Simulation summary

GaAlN2 (space group P3m1, trigonal) was studied in r2SCAN0, where its calculated band gap equals 5.25 eV.

C14H20N4S (space group P2_1, monoclinic) was studied in HSE06, where its calculated band gap equals 2.84 eV.